{"formula": "Hf2SbTe2", "sg": "R-3m", "xc": "r2SCAN+rVV10", "unit cell volume (hexagonal axes) [Å³]": 421.8, "number of formula units Z": 3}